First-principles data

[PBEsol+DMFT] Ru3FeDy2Si4 in C222: coefficient of the T-linear term in the electronic heat capacity = 15.63 mJ/(mol K²)
[PBEsol+DMFT] Zn6TiSc2 in P6/mmm, (10-10) surface plane, 12.8 Å slab: coefficient of the T-linear term in the electronic heat capacity = 25.461 mJ/(mol K²)
[PBEsol+DMFT] BaNiCu2 in R-3m: coefficient of the T-linear term in the electronic heat capacity = 6.788 mJ/(mol K²)
[PBEsol+DMFT] NiPdCo in Imm2, +0.8% isotropic strain within the (001) plane: coefficient of the T-linear term in the electronic heat capacity = 101.01 mJ/(mol K²)
[PBEsol+DMFT] IrTaTi2 in P4_2/mmc: coefficient of the T-linear term in the electronic heat capacity = 11.548 mJ/(mol K²)
[PBEsol+DMFT] Ni4Au in R-3m, at 8 GPa: coefficient of the T-linear term in the electronic heat capacity = 112.05 mJ/(mol K²)
[PBEsol+DMFT] Mn2Sr2CP2 in C2/m: coefficient of the T-linear term in the electronic heat capacity = 15.428 mJ/(mol K²)
[PBEsol+DMFT] Cu4AgCo in Amm2, 1:1 superlattice: coefficient of the T-linear term in the electronic heat capacity = 25.434 mJ/(mol K²)
[PBEsol+DMFT] Al2Mn in P4/mmm: coefficient of the T-linear term in the electronic heat capacity = 21.744 mJ/(mol K²)
[PBEsol+DMFT] Pd2RhY3Mg3 in P-62m, (10-10) surface plane, 6.3 Å slab: coefficient of the T-linear term in the electronic heat capacity = 7.101 mJ/(mol K²)
[PBEsol+DMFT] Al2AgTi in P4mm: coefficient of the T-linear term in the electronic heat capacity = 5.744 mJ/(mol K²)
[PBEsol+DMFT] NiCa3N3 in Cmcm: coefficient of the T-linear term in the electronic heat capacity = 27.307 mJ/(mol K²)
[PBEsol+DMFT] ScNi2P2 in I4/mmm, (100) surface, 5.6 Å film: coefficient of the T-linear term in the electronic heat capacity = 7.380 mJ/(mol K²)
[PBEsol+DMFT] Ru4Sr2Si3Ge in Amm2: coefficient of the T-linear term in the electronic heat capacity = 8.95 mJ/(mol K²)
[PBEsol+DMFT] NiVBaP2 in I-4m2, -2% isotropic strain within the (001) plane: coefficient of the T-linear term in the electronic heat capacity = 26.635 mJ/(mol K²)
[PBEsol+DMFT] Mo9ScY2 in R-3m: coefficient of the T-linear term in the electronic heat capacity = 31.31 mJ/(mol K²)
[PBEsol+DMFT] NiIr2Ru5 in R-3m, in the Ru5Co2Ni lattice: coefficient of the T-linear term in the electronic heat capacity = 34.392 mJ/(mol K²)
[PBEsol+DMFT] NiCoIr2 in I-4m2: coefficient of the T-linear term in the electronic heat capacity = 14.092 mJ/(mol K²)
[PBEsol+DMFT] Co2FeS4 in C2/m: coefficient of the T-linear term in the electronic heat capacity = 21.413 mJ/(mol K²)
[PBEsol+DMFT] V2NiCoSb4 in P-3m1, -0.75% isotropic strain within the (0001) plane: coefficient of the T-linear term in the electronic heat capacity = 23.424 mJ/(mol K²)
[PBEsol+DMFT] Al3Co6Y2B in P-6m2: coefficient of the T-linear term in the electronic heat capacity = 38.58 mJ/(mol K²)
[PBEsol+DMFT] LaNi2As2 in I4/mmm, +0.75% biaxial strain in the (001) plane: coefficient of the T-linear term in the electronic heat capacity = 5.400 mJ/(mol K²)
[PBEsol+DMFT] NbNi2Al in P4/mmm: coefficient of the T-linear term in the electronic heat capacity = 7.860 mJ/(mol K²) [measured: NbNi2Al (Heusler, Fm-3m): Sommerfeld coefficient = 8 mJ/(mol K²)]
[PBEsol+DMFT] MnP-type VS, -0.8% isotropic strain within the (010) plane: coefficient of the T-linear term in the electronic heat capacity = 7.098 mJ/(mol K²)
[PBEsol+DMFT] CrVB2 in Amm2, pressure: 10 GPa: coefficient of the T-linear term in the electronic heat capacity = 6.512 mJ/(mol K²)
[PBEsol+DMFT] NbVRu in I4mm: coefficient of the T-linear term in the electronic heat capacity = 6.666 mJ/(mol K²)
[PBEsol+DMFT] ZnRuBa2N in P4/mmm: coefficient of the T-linear term in the electronic heat capacity = 6.710 mJ/(mol K²)
[PBEsol+DMFT] LaRh2P2 in P4/nmm, (100) surface, 6.2 Å film: coefficient of the T-linear term in the electronic heat capacity = 6.415 mJ/(mol K²)
[PBEsol+DMFT] NiAgAu2In2 in P3m1: coefficient of the T-linear term in the electronic heat capacity = 4.746 mJ/(mol K²)
[PBEsol+DMFT] Ni2SrSi2N in I4/mmm: coefficient of the T-linear term in the electronic heat capacity = 6.030 mJ/(mol K²)
[PBEsol+DMFT] GaCo2Ge in Fm-3m: coefficient of the T-linear term in the electronic heat capacity = 26.392 mJ/(mol K²)
[PBEsol+DMFT] Mn8O in Fm-3m: coefficient of the T-linear term in the electronic heat capacity = 52.803 mJ/(mol K²)